{"formula": "MoMnRuIr5", "sg": "No. 38", "case": "double counting: fixed, bands: r2scan, kelvin: 600", "xc": "r²SCAN+DMFT at 600 K with a fixed double counting", "relative DMFT spectral weight of the magnetic ions at the poorer gap edge (taken as 0 for no gap or a gap set by a wide band) [%]": 0.00}
{"formula": "YCr6P4", "sg": "P-6m2", "xc": "r²SCAN", "net magnetization [μ_B/atom]": 0.00}
{"formula": "Na3BrI2", "sg": "Immm", "case": "(100) surface, 11.0 Å film", "xc": "rSCAN", "surface ionization energy [eV]": 5.97}
{"formula": "Ga3AlSb3As", "sg": "No. 38", "xc": "r²SCAN", "ρ [g/cm³]": 5.095, "mean distance to the closest neighbouring atom [Å]": 2.573, "cell parameter a [Å]": 4.274, "lattice parameter b [Å]": 8.543, "lattice constant c [Å]": 12.07, "average bond length from Sb to its 4 closest atoms [Å]": 2.644}
{"formula": "CdNSe3", "sg": "No. 148", "xc": "rVV10", "DOS within ~0.4 eV of E_F [states/eV per atom]": 0.227}
{"formula": "hexagonal cobalt monoxide", "xc": "r²SCAN+U", "average QTAIM charge of Co [e]": 1.31, "average QTAIM charge of O [e]": -1.31}
{"formula": "Ti3Ir2CoAl3", "sg": "P-62m", "xc": "WC", "net magnetization [μ_B/atom]": 0.04}
{"formula": "MnAlSi", "sg": "No. 107", "case": "electrons as charge carriers", "xc": "HSE06 + SOC", "Seebeck coefficient S at T = 300 K and doping concentration 1e+18 cm⁻³ [μV K⁻¹]": -606, "Seebeck coefficient S at T = 300 K and doping concentration 1e+19 cm⁻³ [μV K⁻¹]": -409, "Seebeck coefficient S at T = 300 K and doping concentration 1e+20 cm⁻³ [μV K⁻¹]": -228, "Seebeck coefficient S at T = 300 K and doping concentration 1e+21 cm⁻³ [μV K⁻¹]": -99}
{"formula": "VRh8Ga2", "sg": "No. 12", "xc": "r²SCAN", "unscreened intraband plasma energy [eV]": 2.94, "lowest unscreened intraband plasma energy over electric-field directions [eV]": 2.63, "lowest plasmon energy ħω_pl [eV]": 23.84, "−Re(ε)/Im(ε) at a wavelength of 633 nm": 0.42, "solar absorptance of an opaque sample [%]": 28, "visible light transmittance of a 10 nm film [%]": 10}
{"formula": "CaB4S7", "sg": "No. 31", "case": "sulfur-on-boron antisite (SB), site 4b at 0.12 0.67 0.37", "xc": "HSE", "remark": "further charges may be stable", "trap level E_t − E_v (-/3-) [eV]": 2.99, "trap depth E_c − E_t (-/3-) [eV]": 0.79}
{"formula": "HfZrS3", "sg": "No. 12", "xc": "r²SCAN", "bulk elastic modulus [GPa]": 87}
{"formula": "CaRhIrGa2", "sg": "I-4m2", "case": "193Ir Mössbauer spectrum", "xc": "r²SCAN", "Ir Mössbauer shift δ (w.r.t. Ir metal) [mm/s]": -0.17}
{"formula": "Li2HgGeSe4", "sg": "No. 121", "xc": "r²SCAN+rVV10", "energy above hull (E_hull) [meV atom⁻¹]": 0.0, "E_coh [eV per atom]": 3.10, "ρ [g/cm³]": 5.18, "formation energy per atom including spin-orbit coupling [eV per atom]": -0.748, "measured": "Li2HgGeSe4 (orthorhombic, Pmn21): density = 5.119 g/cm³ (calculated from X-ray cell)"}
{"formula": "CaPd8Al4", "sg": "No. 139", "xc": "r²SCAN", "Fermi-level density of states [per eV per atom]": 0.30}
{"formula": "KLiSi2O5", "sg": "P21", "case": "at 600 K", "xc": "r²SCAN", "median mean free path of heat carriers [nm]": 1.1, "median v_g of heat-carrying phonons [km/s]": 2.3, "thermal-conductivity-weighted median phonon lifetime [ps]": 0.50}
{"formula": "Sr3InAlO6", "sg": "R-3c", "xc": "r²SCAN", "maximum polar LO phonon wavenumber [cm-1]": 627}
{"formula": "FrSc(SeO4)2", "sg": "No. 147", "case": "fluorine on the oxygen site (FO), site 2d at 1/3 2/3 0.13, in equilibrium with the phases into which the crystal would decompose", "xc": "r²SCAN with HSE06 band edges", "formation energy with the Fermi level at midgap [eV]": 1.25}
{"formula": "L12 Pt3Sn", "case": "+1.8% shear strain between [110] and [001]", "xc": "GGA-PBEsol", "calculated electronic band gap [eV]": 0.00}
{"formula": "Sr2NiGe2", "sg": "No. 12", "xc": "HISS", "DOS within ~0.4 eV of E_F [states/eV per atom]": 0.458}
{"formula": "Mo3Ni", "sg": "No. 223", "case": "neutral nickel vacancy (VNi), 32-atom cell", "xc": "r²SCAN", "DOS within ~0.4 eV of E_F [states/eV per atom]": 1.033}
{"formula": "silicon diphosphate", "sg": "No. 14", "case": "hole carriers", "xc": "r²SCAN + SOC", "highest power factor normalised by the relaxation time at 300 K [×10¹⁰ W/(m K² s)]": 9.5, "highest power factor normalised by the relaxation time at 600 K [×10¹⁰ W/(m K² s)]": 20, "highest power factor normalised by the relaxation time at 900 K [×10¹⁰ W/(m K² s)]": 28}
{"formula": "AlF3(0001)/Nb2O5(100) stack", "xc": "r²SCAN+rVV10", "shortest interatomic distance across the interface [Å]": 1.85}
{"formula": "C11H17N3O4S", "sg": "P-1", "xc": "r²SCAN+rVV10", "nearest-neighbour C–S distance [Å]": 1.70}
{"formula": "La2NiO3F2", "sg": "No. 66", "case": "(110) face, La termination above F and, on the other side, F termination above Ni", "xc": "r²SCAN+U", "mean specific surface energy [J m⁻²]": 1.11, "energy of filled surface states above the top of the valence band [eV]": 0.49, "lowest empty surface level below the bottom of the conduction band [eV]": 0.58, "average of the principal surface stresses (mean of both faces, tension positive) [N/m]": 0.3}